Calculated properties

With DFT (r2SCAN), we obtain for Y4GePSe2 in P2/m, no. 10 a ρ × λ (worst axis) of 28.7 ×10⁻¹⁶ Ω m². With DFT (r2SCAN), we obtain for Ca8Ag2Bi in C2/m a ρ × λ (worst axis) of 38.0 ×10⁻¹⁶ Ω m². With DFT (r2SCAN), we obtain for Sc6P2N in P2_1/c, no. 14 a ρ × λ (worst axis) of 49.3 ×10⁻¹⁶ Ω m². Calculations on Tl4PbCdO8 in R3m, no. 160 with DFT (r2SCAN) yield a ρ × λ (worst axis) of 897 ×10⁻¹⁶ Ω m². With DFT (r2SCAN), we obtain for CaIr2Ge2 in P4/nmm, no. 129 a ρ × λ (worst axis) of 52.4 ×10⁻¹⁶ Ω m². With DFT (r2SCAN), we obtain for V12PdPt3 in Pmmm a ρ × λ (worst axis) of 20.1 ×10⁻¹⁶ Ω m². Calculations on LaMg6Zn6 in Immm, no. 71 with DFT (r2SCAN) yield a ρ × λ (worst axis) of 27.8 ×10⁻¹⁶ Ω m². With DFT (r2SCAN), we obtain for Sc5SiO5 in C2/m, no. 12 a ρ × λ (worst axis) of 88.7 ×10⁻¹⁶ Ω m². Calculations on Sr2Pt5Ge3 in Ibam, no. 72 with DFT (r2SCAN) yield a ρ × λ (worst axis) of 43.6 ×10⁻¹⁶ Ω m². With r2SCAN+rVV10, we obtain for Au2P2Se6 in C2/m, no. 12 a ρ × λ (worst axis) of 210 ×10⁻¹⁶ Ω m². Calculations on La2CoNiSi4 in Amm2, no. 38 with DFT (r2SCAN) yield a ρ × λ (worst axis) of 47.4 ×10⁻¹⁶ Ω m². Calculations on CaCo2Ga in Pmma, no. 51 with DFT (r2SCAN) yield a ρ × λ (worst axis) of 23.0 ×10⁻¹⁶ Ω m² and a degree of spin polarization of the current of 60 %. With DFT (r2SCAN), we obtain for PtRhTe2 in Amm2, no. 38 a ρ × λ (worst axis) of 27.0 ×10⁻¹⁶ Ω m². With DFT (r2SCAN), we obtain for FeNiP in P-62m, no. 189 a ρ × λ (worst axis) of 24.7 ×10⁻¹⁶ Ω m². With DFT (r2SCAN), we obtain for YMgNi2In4 in Amm2 a ρ × λ (worst axis) of 21.4 ×10⁻¹⁶ Ω m². With DFT (r2SCAN), we obtain for Zr6CuAl2 in P-62m, no. 189 a ρ × λ (worst axis) of 26.1 ×10⁻¹⁶ Ω m². With DFT (r2SCAN), we obtain for h-Fe7C3 a ρ × λ (worst axis) of 20.5 ×10⁻¹⁶ Ω m² and a degree of spin polarization of the current of 12 %. With DFT (r2SCAN), we obtain for CoNi4Zn3 in P4/mmm, no. 123 a ρ × λ (worst axis) of 20.5 ×10⁻¹⁶ Ω m². With DFT (r2SCAN), we obtain for Hf4AlP in I422 a ρ × λ (worst axis) of 34.1 ×10⁻¹⁶ Ω m². Calculations on CaAu7Zn5 in Imm2, no. 44 with DFT (r2SCAN) yield a ρ × λ (worst axis) of 14.9 ×10⁻¹⁶ Ω m². With DFT (r2SCAN), we obtain for Pd2HfGe in Cmcm, no. 63 a ρ × λ (worst axis) of 18.5 ×10⁻¹⁶ Ω m². With DFT (r2SCAN), we obtain for Mn2Pd3Pt3 in Pmmm, no. 47 a ρ × λ (worst axis) of 14.9 ×10⁻¹⁶ Ω m². Calculations on La2PtCu in Amm2, no. 38 with DFT (r2SCAN) yield a ρ × λ (worst axis) of 15.9 ×10⁻¹⁶ Ω m². With DFT (r2SCAN), we obtain for Ca2Ni3RhP4 in P-4m2, no. 115 a ρ × λ (worst axis) of 33.8 ×10⁻¹⁶ Ω m².